Computed values

formula & space group & case & functional & remark & spin polarization around the Fermi energy [%] & total magnetic moment per cell [μB] \\
\hline
Ni3In & P63/mmc & Au substituting for Ni, 1 in 18 & r²SCAN & doubtful & -37.20 & 3.764 \\